DFT results

When Rb2SnTe4 (space group Pnma, orthorhombic) (element: Rb) is calculated with r²SCAN+rVV10, harmonic, at constant volume, the CV(298 K) from r2SCAN harmonic phonons is 171.5 J/(mol K). We ran r²SCAN+rVV10, harmonic, at constant volume on Tl2SeS (space group Fmmm, orthorhombic) and found that its CV(298 K) from r2SCAN harmonic phonons is 96.4 J/(mol K). We ran r²SCAN+rVV10, harmonic, at constant volume on Ca3Cu4Ge4 (space group Immm) and found that its CV(298 K) from r2SCAN harmonic phonons is 261 J/(mol K). When V3P5 (space group Cm, monoclinic) is calculated with r²SCAN, harmonic, at constant volume, the CV(298 K) from r2SCAN harmonic phonons is 165.6 J/(mol K). We ran r²SCAN, harmonic, at constant volume on rock-salt TaC (space group Fm-3m) and found that its CV(298 K) from r2SCAN harmonic phonons is 36.8 J/(mol K). As measured, TaC (Fm-3m) has a heat capacity of 36.4 J/(mol K). When TaNi4Al3 (space group R-3m) is calculated with r²SCAN, harmonic, at constant volume, the CV(298 K) from r2SCAN harmonic phonons is 181.6 J/(mol K). When Sr4W3S7 (space group Fm-3m, cubic) is calculated with r²SCAN, harmonic, at constant volume, the CV(298 K) from r2SCAN harmonic phonons is 323 J/(mol K). When Al2WO6 (space group P-31m, trigonal) is calculated with r²SCAN, harmonic, at constant volume, the CV(298 K) from r2SCAN harmonic phonons is 150.3 J/(mol K). We ran r²SCAN, harmonic, at constant volume on dysprosium vanadate (DyVO4) (space group I4_1/amd, tetragonal) and found that its CV(298 K) from r2SCAN harmonic phonons is 111.0 J/(mol K). We ran r²SCAN+rVV10, harmonic, at constant volume on HgCd3S4 (space group P-43m) and found that its CV(298 K) from r2SCAN harmonic phonons is 185.6 J/(mol K). When FeB-type hafnium monosilicide (HfSi) is calculated with r²SCAN, harmonic, at constant volume, the CV(298 K) from r2SCAN harmonic phonons is 44.0 J/(mol K). We ran r²SCAN+rVV10, harmonic, at constant volume on Nb3Te4Se2 (space group C2/m, monoclinic) and found that its CV(298 K) from r2SCAN harmonic phonons is 213.3 J/(mol K).